a search for surface states (r²SCAN+rVV10) gives BaLaCuTe3 [Pnma] (face: (0 0 1)) a calculated energy gap at the crystal face of 0.85 eV.